Calculated properties

[r²SCAN+U] Ni0.333Zn2.667V2O8 (space group Cmce), random alloy: mean magnitude of ms(Ni) inside atomic spheres = 1.69 μB
[r²SCAN+U] Ni₀.₆₆₇Mg₀.₃₃₃Ta₂O₆ (space group P4₂/mnm, #136), random mixed crystal: mean magnitude of ms(Ni) inside atomic spheres = 1.71 μB
[r2SCAN meta-GGA] GdAl₀.₂₅Sc₀.₇₅O₃ (space group Pnma, #62), random mixed crystal: mean magnitude of ms(Gd) inside atomic spheres = 6.85 μB
[r2SCAN meta-GGA] V₀.₂₅La₀.₇₅Pd₃ (space group Pm3̄m, #221), random mixed crystal: mean magnitude of ms(V) inside atomic spheres = 1.97 μB
[r2SCAN meta-GGA] VAl₀.₇₅Pt₂.₂₅ (space group I4/mmm, #139), random mixed crystal: mean magnitude of ms(V) inside atomic spheres = 1.69 μB
[r2SCAN meta-GGA] La₀.₅Gd₁.₅O₃ (space group P3̄m1, #164), random mixed crystal: mean magnitude of ms(Gd) inside atomic spheres = 6.84 μB
[r²SCAN+U] Gd₀.₇₅Y₀.₂₅VO₃ (space group Pnma, #62), random mixed crystal: mean magnitude of ms(Gd) inside atomic spheres = 6.84 μB, mean magnitude of ms(V) inside atomic spheres = 1.52 μB